Calculated properties

inverse spinel Ga2MgO4 in P4122, (100)-oriented surface, top layer half a layer of Ga2O4, then MgGa3O4 / r²SCAN / outward relaxation of surface Ga atoms relative to the slab center -0.22 angstrom